At the DFT-r2SCAN level, Ba2Zn5Ga3 (P-4m2) shows a bulk modulus B_0 of 51 GPa. At the DFT-r2SCAN level, ScHfRhPd (F-43m, #216) shows a bulk modulus B_0 of 155 GPa. At the DFT-r2SCAN level, Zr2SnC MAX phase shows a bulk modulus B_0 of 137 GPa. According to r2SCAN+rVV10, Nb3TeI3Cl4 (P3m1, #156) has a bulk modulus B_0 of 26 GPa. At the DFT-r2SCAN level, TeO3 (R-3c, #167) shows a bulk modulus B_0 of 112 GPa. At the PET-OMAD-S (machine-learned potential) level, Ta3NbTi2C6 (P3m1) shows a bulk modulus B_0 of 272 GPa. At the DFT-PBEsol level, Pt4CuAgGa2 (Cmmm, #65) shows a bulk modulus B_0 of 211 GPa. According to DFT-r2SCAN, ScAs3O9 (Cc) has a bulk modulus B_0 of 39 GPa. At the r2SCAN+rVV10 level, Mg2P2Se6 (R-3) shows a bulk modulus B_0 of 28 GPa. According to DFT-r2SCAN, ScNiB2 (Pnma, #62) has a bulk modulus B_0 of 194 GPa. According to r2SCAN+rVV10, Rb2CN2 (Immm, #71) has a bulk modulus B_0 of 25 GPa. At the DFT-r2SCAN level, dolomite-type BaTi(BO3)2 (R-3, #148) shows a bulk modulus B_0 of 106 GPa. According to DFT-r2SCAN, MgScZr3CN4 (Imm2) has a bulk modulus B_0 of 219 GPa. According to DFT-r2SCAN, Ca3IrO6 (R-3, #148) has a bulk modulus B_0 of 115 GPa. In experiments on Na2S (Fm-3m), the bulk modulus is 49.4 GPa (antifluorite, isothermal, literature value used as model input). At the B3LYP level, antifluorite Na2S (Fm-3m) shows a bulk modulus B_0 of 29 GPa. According to PET-OMat-S (machine-learned potential), B5P3BiSb (R3m, #160) has a bulk modulus B_0 of 121 GPa. According to DFT-r2SCAN, RbCuHfS3 (Cmcm) has a bulk modulus B_0 of 45 GPa. According to DFT-r2SCAN, Mg2Rh5B4 (Fmmm, #69) has a bulk modulus B_0 of 178 GPa. According to r2SCAN+rVV10, TlErTe2 (R-3m, #166) has a bulk modulus B_0 of 37 GPa. According to r2SCAN+rVV10, Rb4YbI6 (R-3c) has a bulk modulus B_0 of 13 GPa. According to DFT-r2SCAN, Mg2HgSe3 (P3m1, #156) has a bulk modulus B_0 of 50 GPa. At the DFT-PBEsol level, Pd5Mg (P-62m) shows a bulk modulus B_0 of 166 GPa. According to r2SCAN+U+rVV10, Cs3MnCl5 (I4/mcm, #140) has a bulk modulus B_0 of 16 GPa. According to DFT-r2SCAN, Ag18NiN6Se5O18 (P3, #143) has a bulk modulus B_0 of 61 GPa. At the DFT-r2SCAN level, Co2HfIn (Fm-3m, #225) shows a bulk modulus B_0 of 146 GPa. According to DFT-r2SCAN, Tb5SiSe4 (I4/m, #87) has a bulk modulus B_0 of 81 GPa. At the r2SCAN+rVV10 level, NbSe3 (P21/m, #11) shows a bulk modulus B_0 of 45 GPa. According to DFT-r2SCAN, BaRh2Ga2 (Fddd) has a bulk modulus B_0 of 81 GPa. According to DFT-r2SCAN, Ga6As4O15 (P-1, #2) has a bulk modulus B_0 of 64 GPa. According to DFT-r2SCAN, Y2MgIr4Ge3 (P-4m2, #115) has a bulk modulus B_0 of 158 GPa. According to DFT-r2SCAN, Sr2Sb2O5 (Pnma, #62) has a bulk modulus B_0 of 49 GPa. According to DFT-r2SCAN, AuGeP (C2, #5) has a bulk modulus B_0 of 90 GPa.